Calculations on Ag₂CuFeF₇ (C2/c) with r2SCAN+U yield a nearest neighbours (Cu–F) of 1.90 Å, a nearest neighbours (Fe–F) of 1.90 Å and a nearest neighbours (Ag–F) of 2.31 Å.
Calculations on La₂Pt₃Ga₄Al (P4̄m2) with r2SCAN meta-GGA yield a nearest neighbours (Pt–Ga) of 2.51 Å, a nearest neighbours (Ga–Al) of 2.60 Å and a nearest neighbours (La–Pt) of 3.28 Å.
Calculations on Mg3Hf2 (R-3m) with r2SCAN meta-GGA yield a nearest neighbours (Hf–Hf) of 3.01 Å and a nearest neighbours (Mg–Mg) of 3.18 Å.
Calculations on Sc₂Rh₁₂Si₇ (P3̄) with r2SCAN meta-GGA yield a nearest neighbours (Rh–Si) of 2.34 Å and a nearest neighbours (Sc–Si) of 3.01 Å.
With r2SCAN meta-GGA, we obtain for Mg3CoPd12 (P4/mmm) a nearest neighbours (Co–Pd) of 2.71 Å, a nearest neighbours (Pd–Pd) of 2.71 Å and a nearest neighbours (Mg–Pd) of 2.76 Å.
With r2SCAN meta-GGA, we obtain for La₈FeGa₂ (C2/m) a nearest neighbours (La–Fe) of 3.01 Å and a nearest neighbours (La–Ga) of 3.17 Å.
Calculations on Cu2CdGeSe2S2 (Fmm2) with r2SCAN meta-GGA yield a nearest neighbours (Ge–S) of 2.27 Å, a nearest neighbours (Cu–S) of 2.29 Å, a nearest neighbours (Ge–Se) of 2.38 Å and a nearest neighbours (Cd–S) of 2.57 Å.
Calculations on Ca₃Mg₂Ag (P4/mmm) with r2SCAN meta-GGA yield a nearest neighbours (Ca–Ag) of 3.22 Å and a nearest neighbours (Ca–Mg) of 3.40 Å.
Calculations on C₁₇H₁₃NO₃ (P1̄) with r2SCAN+rVV10 yield a nearest neighbours (C–H) of 1.08 Å, a nearest neighbours (C–O) of 1.23 Å, a nearest neighbours (C–C) of 1.35 Å and a nearest neighbours (C–N) of 1.36 Å.